Calculated properties

We ran r²SCAN on Al6LaRh (P4/mmm) and found that its C11 is 174 GPa, its C12 is 45.3 GPa, its C13 is 60.2 GPa, its C33 is 165 GPa, its C44 is 58.1 GPa and its C66 is 52.5 GPa.

When Sr2IrPd3Ge4 (P-4m2) is calculated with r²SCAN, the C11 is 143 GPa, the C12 is 53.8 GPa, the C13 is 89.0 GPa, the C33 is 136 GPa, the C44 is 50.4 GPa and the C66 is 19.2 GPa.